Computed values

Crystal & Symmetry & Functional & Computed gap of one spin [eV] \\
\hline
Rb$_{3}$Li$_{2}$HgF$_{8}$ & #164 & HSE06 & 6.02 \\
LaEuH$_{5}$ & #109 & HSE06 & 2.06 \\
Cs$_{3}$LiCd$_{2}$F$_{9}$ & #164 & HSE06 & 7.06 \\
Rb$_{3}$Zn$_{2}$F$_{8}$ & #166 & HSE06 & 7.78 \\
Rb$_{3}$NaCa$_{2}$F$_{9}$ & #164 & HSE06 & 8.97 \\